Computed values

Calculations on TiPt2 (space group Cmcm) with DFT (r2SCAN) yield an energy above hull of 60 meV/atom, a cohesive energy of 6.28 eV/atom, a states at Fermi level of 0.82 per eV per atom, an unenhanced Sommerfeld coefficient of 5.79 mJ/(mol K²), a density of 15.72 g/cm³ and a formation energy with spin-orbit coupling of -0.905 eV/atom.

With PET-OMat, harmonic, at constant volume, on a structure that the potential relaxed and DFT didn't, we obtain for MnNi2Bi (space group P-3m1) a harmonic heat capacity at 298 K by a learned potential of 94.8 J/(mol K).